Simulation summary

1. HfPu2Rb2Se6 (space group C2/m): r2SCAN+rVV10 electric field gradient V_zz at Rb -4.51 ×10²¹ V/m², EFG asymmetry parameter η at the Rb site 0.21, size of the Rb NMR quadrupolar coupling C_Q 14.6 MHz, maximum rubidium nuclear quadrupole resonance (NQR) frequency 7.34 MHz, electric field gradient V_zz at Hf 2.08 ×10²¹ V/m², EFG asymmetry parameter η at the Hf site 0.36
2. BrCuN (space group P2_1/c): hybrid DFT (HSE06) computed smallest direct band-gap energy E_g,dir 3.52 eV, computed band-gap energy (incl. SOC) 3.51 eV
3. Nb3O (space group R-3c): DFT (r2SCAN) maximum ρλ over the transport axes 19.2 ×10⁻¹⁶ Ω m²
4. K(110) deposited on MoC(10−10): r2SCAN+rVV10 work of separation 1.40 J m⁻², metal–substrate work of adhesion W_a (not exceeding 2σ_metal) 0.26 J m⁻², contact angle (CA) 0 deg, interface spacing 2.48 Å
5. In8Sn (space group I4/mmm): DFT (r2SCAN) L* (CIELAB colour) 95, a* value 0.00, b* -1, CIELAB chroma 1
6. Fm-3m PbSe(110) on R-3m CaCN2(01-12): r2SCAN+rVV10 work of separation 0.43 J m⁻², minimum interfacial distance 2.64 Å, interface dipole (ID) 0.51 eV
7. BeV on amorphous SiO2: r2SCAN with HSE06 band edges (remark: a learned potential made the glass; doubtful) Φ_Bp 5.33 eV
8. La3Ni3Zn (space group Cmcm), (010) slab, spin polarization neglected: DFT (r2SCAN) electron work function 2.16 eV
9. MnNb2Ti4 (space group C2/m): DFT (r2SCAN) mean Bader charge on titanium atoms 0.67 e, mean Bader charge on niobium atoms -0.72 e, mean Bader charge on manganese atoms -1.25 e
10. Mo3NbTi2 (space group Cmmm): DFT (r2SCAN) electric field gradient V_zz at Nb -0.90 ×10²¹ V/m², EFG asymmetry parameter η at the Nb site 0.41, size of the Nb NMR quadrupolar coupling C_Q 6.94 MHz, maximum niobium nuclear quadrupole resonance (NQR) frequency 1.14 MHz
11. AsCaSbSrZn (space group Cmc2_1): r2SCAN+rVV10 modulus of elasticity in shear 33.5 GPa, tensile modulus 81.6 GPa, negative ratio of transverse to axial strain 0.22, ρ 4.83 g/cm^3, K 47.4 GPa, universal anisotropic index 0.20
12. Fm-3m Al(110) on Pnma BaCu2Se2(100), fit 2: r2SCAN+rVV10 (remark: this method failed a lab check: work of separation) work of separation 1.74 J m⁻²
13. Bi8F6Si (space group P422), wavelength: 193: HSE06 with independent particles, at long wavelengths zero-frequency refractive index n(0) from HSE06 bands in the IPA 3.22, static-limit birefringence Δn(0) at the HSE06 independent-particle level 0.603
14. Zr5Sn3N (space group P63/mcm): DFT (r2SCAN) reflectance at 450 nm 47 %, reflectance at 550 nm 47 %, reflectance at 633 nm 48 %, reflectance at 650 nm 49 %
15. yttrium pentaphosphide (space group P2_1/m): DFT (r2SCAN) Y 4d orbital occupancy per atom 1.8, band center ε_4d − E_VBM of occupied Y states -2.75 eV, P 3p orbital occupancy per atom 3.5, band center ε_3p − E_VBM of occupied P states -3.80 eV
16. AgAs2CsSi (space group Cmme): r2SCAN+rVV10 shifted to the HSE06 gap computed E_onset − E_g 0.02 eV, E_onset (direct absorption, α = 10/μm) 2.27 eV, direct absorption coefficient at 589 nm 6.0 per μm, theoretical maximum power conversion efficiency of a 0.5 μm thick solar cell from direct absorption 31.6 %
17. La4Mo6O19 (space group I23), j: 0.1, double counting: following, bands: r2scan, kelvin: 600: r2SCAN+DMFT at 600 K with J = 0.1 eV minimum of the magnetic-ion character at the VBM and at the CBM (DMFT, 0 if gapless or if the gap is set by a wide band) 0.00 %
18. RhSiTi (space group P2_1/m): DFT (r2SCAN) Bader volume averaged over Ti sites 10.1 Å3, Bader volume averaged over Rh sites 18.4 Å3, Bader volume averaged over Si sites 14.5 Å3
19. BaCaZn (space group P4/nmm): r2SCAN+rVV10 size of the Ca NMR quadrupolar coupling C_Q 0.966 MHz, maximum calcium nuclear quadrupole resonance (NQR) frequency 0.207 MHz
20. HOScSe (space group P2_1/m): DFT-PBEsol hole eff. mass (directional harmonic avg.) 0.615 m₀, modulus of rigidity (Hill average) 28.99 GPa, Hill Young's modulus E_H 77.36 GPa, Poisson's ratio from the Hill-averaged bulk and shear moduli 0.334, isotropic aggregate V_P 5.273 km/s
21. Au3LaLuSc (space group I4/mmm): N12 (remark: doubtful: it includes the strain energy of another functional's geometry) ΔH_f -0.69 eV per atom
22. Ir3Mo (space group P6_3/mmc): DFT (r2SCAN) maximum ρλ over the transport axes 9.55 ×10⁻¹⁶ Ω m²
23. cubic Ge(100) on tetragonal ZnSnAs2(100), coincidence cell 3: r2SCAN+rVV10 (remark: this method missed its lab check) hole barrier from the film into the substrate 0.12 eV, electron barrier from the substrate into the film 0.21 eV
24. RaRu2O6 (space group P-31m): r2SCAN shifted to the HSE06 gap long-wavelength limit of the optical refractive index n_∞ 2.50, high-frequency dielectric constant 6.25, real refractive index (589 nm) 2.89, long-wavelength birefringence 0.460, birefringence Δn at 589 nm 0.734, E_onset (direct absorption, α = 1/μm) 2.32 eV